Computed values

ordered Ga$_{0.25}$Al$_{0.75}$Sb(110) (P$\bar{4}$3m) by r2SCAN+rVV10 → VBM depth below vacuum (semi-local functional) 4.98 eV, surface electron affinity χ from a semilocal functional 4.22 eV
ordered GaAlSe$_{0.5}$S$_{2.5}$(001) (P2/m) by r2SCAN+rVV10 → VBM depth below vacuum (semi-local functional) 7.49 eV, surface electron affinity χ from a semilocal functional 5.62 eV
UTeO6 (R-3), (01-12) surface by r2SCAN+rVV10 → VBM depth below vacuum (semi-local functional) 8.92 eV, surface electron affinity χ from a semilocal functional 6.83 eV
Ba$_2$C$_6$Cs$_2$Mg$_3$O$_{18}$(0001) (R$\bar{3}$) by DFT-r2SCAN → VBM depth below vacuum (semi-local functional) 2.51 eV, surface electron affinity χ from a semilocal functional -1.19 eV
UOF4 (R3m), (11-20) surface by r2SCAN+rVV10 → VBM depth below vacuum (semi-local functional) 9.97 eV, surface electron affinity χ from a semilocal functional 7.12 eV
BiN$_2$O$_8$Tl(010) (P222$_1$) by r2SCAN+rVV10 → VBM depth below vacuum (semi-local functional) 8.55 eV, surface electron affinity χ from a semilocal functional 6.75 eV
Cl$_6$LiTl$_3$(010) (P2$_1$/c) by r2SCAN+rVV10 → VBM depth below vacuum (semi-local functional) 7.39 eV, surface electron affinity χ from a semilocal functional 5.52 eV
Cl$_6$Li$_2$Pd(111) (Fddd) by r2SCAN+rVV10 → VBM depth below vacuum (semi-local functional) 7.80 eV, surface electron affinity χ from a semilocal functional 6.21 eV
AgGaGeS4 (I-4), (100) surface by r2SCAN+rVV10 → VBM depth below vacuum (semi-local functional) 6.89 eV, surface electron affinity χ from a semilocal functional 4.58 eV
NaSbO$_2$ (sodium antimonite) (C2/c), (010) surface, against: water by DFT-r2SCAN → VBM depth below vacuum (semi-local functional) 4.66 eV, surface electron affinity χ from a semilocal functional 2.84 eV
Br$_2$NbSe$_2$(001) (P$\bar{1}$) by r2SCAN+rVV10 → VBM depth below vacuum (semi-local functional) 5.23 eV, surface electron affinity χ from a semilocal functional 4.12 eV
Nb2O3Br4 (C2), (100) surface by r2SCAN+rVV10 → VBM depth below vacuum (semi-local functional) 7.34 eV, surface electron affinity χ from a semilocal functional 5.23 eV
CdIInO$_6$(10$\bar{1}$0) (P321) by r2SCAN+rVV10 → VBM depth below vacuum (semi-local functional) 8.62 eV, surface electron affinity χ from a semilocal functional 6.75 eV
BiO$_6$PbY(0001) (P312) by DFT-r2SCAN → VBM depth below vacuum (semi-local functional) 8.53 eV, surface electron affinity χ from a semilocal functional 6.68 eV
Be9Te6Se2Br2 (P-4m2), (001) surface by r2SCAN+rVV10 → VBM depth below vacuum (semi-local functional) 5.52 eV, surface electron affinity χ from a semilocal functional 3.19 eV
BiCr$_2$LiO$_8$(11$\bar{2}$0) (R3) by r2SCAN+rVV10 → VBM depth below vacuum (semi-local functional) 7.47 eV, surface electron affinity χ from a semilocal functional 5.19 eV
BiInF8 (P6222), (10-12) surface by r2SCAN+rVV10 → VBM depth below vacuum (semi-local functional) 10.20 eV, surface electron affinity χ from a semilocal functional 7.74 eV